Calculations on ordered Sn<sub>0.25</sub>Ge<sub>0.25</sub>Si<sub>0.5</sub>S<sub>2</sub> in P-4 with r²SCAN+rVV10 yield a unit cell volume of 282.0 Å³, a number of atoms in the cell of 12 and a volume per atom of 23.50 Å³.
Calculations on Lu<sub>3</sub>LaO<sub>6</sub> in P3m1 with GGA-PBEsol yield a cell volume of 133.6 Å³ and a number of formula units Z of 1.
With r2SCAN meta-GGA, we obtain for V5RhGe2 in P-4m2 a volume of the conventional unit cell (8 atoms) of 105.9 Å³.
With SevenNet-0+D3(BJ) (machine-learned potential), we obtain for Sn<sub>2</sub>TiS<sub>3</sub>Se<sub>3</sub> in R3 a cell volume V (hexagonal axes, Z = 3) of 590.0 Å³.